First-principles data

With DFT-r2SCAN, we obtain for Sc4Co2RhZn [R-3m] a logarithmic volume derivative of the magnetic moment of 1.39 and a bulk modulus B of 102 GPa.
Calculations on Fe5CoGe6 [P2/m] with DFT-r2SCAN yield a logarithmic volume derivative of the magnetic moment of 1.62 and a bulk modulus B of 122 GPa.
With DFT-r2SCAN, we obtain for La3AgAl [C2/m] a logarithmic volume derivative of the magnetic moment of 5.75 and a bulk modulus B of 38.5 GPa.
Calculations on TaMoO5 [C2/c] with r2SCAN+U yield a logarithmic volume derivative of the magnetic moment of 0.60 and a bulk modulus B of 200 GPa.
With DFT-r2SCAN, we obtain for MnPd14Sb [P4/mmm] a logarithmic volume derivative of the magnetic moment of 0.25 and a bulk modulus B of 174 GPa.
With DFT-r2SCAN, we obtain for Ca2CrN2 [C2/m] a logarithmic volume derivative of the magnetic moment of 1.54 and a bulk modulus B of 86.5 GPa.
Calculations on NbNiP8 [P-31c] with DFT-r2SCAN yield a logarithmic volume derivative of the magnetic moment of 9.72 and a bulk modulus B of 124 GPa.
With r2SCAN+U, we obtain for Cr2(PO4)3 [R-3c] a logarithmic volume derivative of the magnetic moment of 0.72 and a bulk modulus B of 52.9 GPa.
Calculations on La6Co13Sn [I4/mcm] with DFT-r2SCAN yield a logarithmic volume derivative of the magnetic moment of 0.51.
Calculations on BiMnIn2Se6 [C2/c] with r2SCAN+rVV10 yield a logarithmic volume derivative of the magnetic moment of 0.50 and a bulk modulus B of 48.5 GPa.
With r2SCAN+U, we obtain for BiFeTaO6 [P42nm] a logarithmic volume derivative of the magnetic moment of 0.10 and a bulk modulus B of 179 GPa.
Calculations on Sr3Fe2TeO9 [P-3c1] with r2SCAN+U yield a logarithmic volume derivative of the magnetic moment of 0.02 and a bulk modulus B of 149 GPa.
With DFT-r2SCAN, we obtain for MoPt6Cu [P4/mmm] a logarithmic volume derivative of the magnetic moment of 4.82 and a bulk modulus B of 263 GPa.
With r2SCAN+U, we obtain for Co3Mn3Nb2O16 [P1] a logarithmic volume derivative of the magnetic moment of 1.43 and a bulk modulus B of 137 GPa.
Calculations on Ta5W4Cr [P4/mmm] with DFT-r2SCAN yield a logarithmic volume derivative of the magnetic moment of 7.64 and a bulk modulus B of 243 GPa.
With DFT-r2SCAN, we obtain for Ni5Pt3 [P4/mmm] a logarithmic volume derivative of the magnetic moment of 1.33 and a bulk modulus B of 224 GPa.